Calculated properties

formula  space group  system  method  result
monoclinic La2IrAgZn intermetallic  #11  -  r2SCAN meta-GGA  reflectance at a wavelength of 450 nm 46 %; reflectance at a wavelength of 550 nm 51 %; reflectance at a wavelength of 633 nm 53 %; reflectance at a wavelength of 650 nm 53 %
orthorhombic B24C4MgYb  #44  temperature: 300  r2SCAN meta-GGA  lattice thermal conductivity along the most conductive direction at 300 K (BTE, r2SCAN) 37.65 W m⁻¹ K⁻¹; direction-averaged phonon thermal conductivity of the isotopically pure crystal at 300 K from the Boltzmann transport equation with r2SCAN 35.03 W m⁻¹ K⁻¹; four-phonon contribution to the total scattering rate of heat-carrying phonons at 300 K (BTE, r2SCAN) 2.5 %; mean free path above which phonons carry half of the heat at 300 K (Boltzmann transport, r²SCAN) 77.9 nm; aa component of the lattice thermal conductivity tensor at 300 K (BTE with r2SCAN force constants) 35.18 W m⁻¹ K⁻¹; r2SCAN lattice thermal conductivity κ_L in the b direction at 300 K from the phonon Boltzmann equation 17.69 W m⁻¹ K⁻¹
monoclinic HgZnTe2 (mercury zinc telluride)  #8  electrons in the conduction band  HSE06+SOC  peak relaxation-time-normalized power factor at 900 K with S at least 100 μV K⁻¹ in absolute value 4.8 ×10¹⁰ W/(m K² s)
triclinic Cu3CoF8 (copper cobalt fluoride)  #1  -  r2SCAN+U  n-type DOS effective mass 8.6 m0; N_C (300 K) 6.3e+20 cm^-3; E(next same-spin CB) − E(lowest CB) 0.21 eV; valence band DOS mass 25 m0; valence band effective density of states N_v at 300 K 3.1e+21 cm^-3; E(VB) − E(VB−1) in the spin channel of the valence-band maximum 0.06 eV